First-principles data

* triclinic C2H6MnO6P2 [P-1]: r²SCAN+rVV10 elastic stiffness constant C11 88.0 GPa, elastic stiffness constant C12 38.2 GPa, elastic stiffness constant C13 48.4 GPa, elastic stiffness constant C22 101 GPa, elastic stiffness constant C23 38.9 GPa, elastic stiffness constant C33 116 GPa
* tetragonal Sn2PtSrGe [I4mm]: r2SCAN elastic stiffness constant C11 118 GPa, elastic stiffness constant C12 44.1 GPa, elastic stiffness constant C13 58.1 GPa, elastic stiffness constant C33 120 GPa, elastic stiffness constant C44 33.8 GPa, elastic stiffness constant C66 29.3 GPa
* GdAl2Si2 [P-3m1]: r2SCAN elastic stiffness constant C11 137 GPa, elastic stiffness constant C12 51.9 GPa, elastic stiffness constant C13 55.3 GPa, elastic stiffness constant C33 134 GPa, elastic stiffness constant C44 56.0 GPa, elastic stiffness constant C14 17.2 GPa
* triclinic CoTa3N [P-1]: r2SCAN elastic stiffness constant C45 8.9 GPa, elastic stiffness constant C46 2.5 GPa, elastic stiffness constant C56 -1.0 GPa
* triclinic K8Cr4UO24N2 [P-1]: r2SCAN elastic stiffness constant C44 17.6 GPa, elastic stiffness constant C55 11.5 GPa, elastic stiffness constant C66 8.9 GPa, elastic stiffness constant C14 -0.7 GPa, elastic stiffness constant C15 -5.6 GPa, elastic stiffness constant C16 -1.4 GPa
* orthorhombic NbBa3P3O [Pnma]: r²SCAN+rVV10 elastic stiffness constant C11 91.4 GPa, elastic stiffness constant C12 26.4 GPa, elastic stiffness constant C13 19.8 GPa, elastic stiffness constant C22 93.5 GPa, elastic stiffness constant C23 32.7 GPa, elastic stiffness constant C33 71.2 GPa
* La2CuIn [P4/mmm]: r2SCAN elastic stiffness constant C11 69.8 GPa, elastic stiffness constant C12 38.7 GPa, elastic stiffness constant C13 45.3 GPa, elastic stiffness constant C33 66.9 GPa, elastic stiffness constant C44 27.2 GPa, elastic stiffness constant C66 26.6 GPa
* La4SiSbSe2 [P2/m]: r²SCAN+rVV10 elastic stiffness constant C46 20.1 GPa